{"formula": "hexagonal ScAgAl intermetallic", "sg": "P-6m2", "xc": "r2SCAN", "field gradient Vzz (Al) [×10²¹ V/m²]": 2.90, "field gradient's asymmetry (Al)": 0.00, "quadrupole coupling size (Al) [MHz]": 10.3, "highest NQR line (Al) [MHz]": 3.08}
{"formula": "Al2(CN2)3", "sg": "R-3c", "case": "electrons", "xc": "HSE06 with spin–orbit coupling", "Seebeck coefficient at 900 K (doping 1e+18 per cm³) [μV/K]": -638, "Seebeck coefficient at 900 K (doping 1e+19 per cm³) [μV/K]": -440, "Seebeck coefficient at 900 K (doping 1e+20 per cm³) [μV/K]": -249, "Seebeck coefficient at 900 K (doping 1e+21 per cm³) [μV/K]": -102}